Ni3Cu (space group C2/m) was studied in r²SCAN, where its electron occupation of the 3d subshell per nickel atom equals 8.8, its barycentre of the filled part of the Ni 3d band referenced to the Fermi energy equals -2.15 eV, its electron occupation of the 3d subshell per copper atom equals 9.7 and its barycentre of the filled part of the Cu 3d band referenced to the Fermi energy equals -3.10 eV.
Ca5Au4Bi (space group P4/mmm) was studied in r²SCAN, where its electron occupation of the 5d subshell per gold atom equals 9.9, its barycentre of the filled part of the Au 5d band referenced to the Fermi energy equals -4.71 eV, its electron occupation of the 6s subshell per bismuth atom equals 1.9, its barycentre of the filled part of the Bi 6s band referenced to the Fermi energy equals -11.10 eV, its electron occupation of the 6p subshell per bismuth atom equals 4.3 and its barycentre of the filled part of the Bi 6p band referenced to the Fermi energy equals -2.59 eV.
an YRh/α-Ga2O3(0001) Schottky contact was studied in r²SCAN, where its interface energy E_int equals -1.91 J m⁻².
Within r²SCAN, the (3 1 -1) facet of Ag2CuCoO4 (space group P2/m) (remark: may be polar) is found to have an E_surf of 1.23 J m⁻².